DFT results

At the r2SCAN shifted to the HSE06 gap level, TaAgF₆ [R3̄] shows an onset of direct absorption at 1 per μm of 5.57 eV, a theoretical onset above band gap of 0.15 eV, an onset of direct absorption at 10 per μm of 5.58 eV, a direct absorption at 589 nm of 0.00 per μm and an efficiency of an ideal solar cell 0.5 μm thick by direct absorption of 0.0 %.

According to rMS-RPBEl, Al₂LaC₂ [P3̄m1] has a density of states within about 0.2 eV of the Fermi level of 0.243 states/eV per atom.

At the HSE06+SOC level, electrons as charge carriers in ordered Mg₀.₅Hg₀.₂₅Cd₀.₂₅S [I4̄2m] shows a Seebeck coefficient at 900 K (doping 1e+18 per cm³) of -446 μV/K, a Seebeck coefficient at 900 K (doping 1e+19 per cm³) of -253 μV/K and a Seebeck coefficient at 900 K (doping 1e+20 per cm³) of -96 μV/K.

At the r2SCAN with HSE06 band edges level, Si on B's site in Mg5(BO3)3F [Pnma] (site 8d at 0.07 0.58 0.04) shows a transition level above valence band (+1/-1) of 5.30 eV and a transition level below conduction band (+1/-1) of 1.97 eV.